Task: estimate the DFT (r2SCAN) result for TiV₄Fe₅ (P4/mmm, no. 123).
Answer: reflectance dip wavelength 560 nm and reflectance at the dip 47 %

Task: estimate the DFT (r2SCAN) result for SrCuAgSi₂ (I-4m2, no. 119).
Answer: reflectance dip wavelength 540 nm and reflectance at the dip 37 %